1. Nb4CrMoB4 (P4/m): DFT-r2SCAN (remark: doubtful: it includes the strain energy of another functional's geometry) ΔE_f -0.7 eV atom⁻¹
2. Fe2CaAs2 (I4/mmm, #139): DFT-r2SCAN ΔE_f -0.6 eV atom⁻¹